First-principles data

vanadium monoxide (VO) [P4/nmm], (100) surface plane, 7.0-Å-thick slab; PBEsol+DMFT; γel 7.068 mJ/(mol K²)
Mn₆Si₃Ge [R3m]; PBEsol+DMFT; γel 101.1 mJ/(mol K²)
Co₄NiPt₄Cu [Cm], 6 GPa; PBEsol+DMFT; γel 172.9 mJ/(mol K²)
Sc₂MoGa₅ [I4mm]; PBEsol+DMFT; γel 9.616 mJ/(mol K²)
Ti₃Nb₃Au₂ [R32]; PBEsol+DMFT; γel 10.208 mJ/(mol K²)
La₃RhAg₂In₃ [P-62m], (10-10) surface plane, 6.5-Å-thick slab; PBEsol+DMFT; γel 25.344 mJ/(mol K²)
CuCo3Al2 [P4/mmm]; PBEsol+DMFT; γel 17.598 mJ/(mol K²)
CoNiAl [P3m1]; PBEsol+DMFT; γel 28.005 mJ/(mol K²)